Simulation summary

MnRuSnTi [#216] by PBEsol+SOC (remark: another spin order may be lower) → total magnetic moment 0.92 μB per formula unit
Si4W3 [#139] by LDA → total magnetic moment 0.00 μB per formula unit
CdTcCl6 [P-31m] by r2SCAN+rVV10 → total magnetic moment 0.00 μB per formula unit
PrPdH4 [Cmcm] by HSE06 (remark: 4f moments left out) → total magnetic moment 0.00 μB per formula unit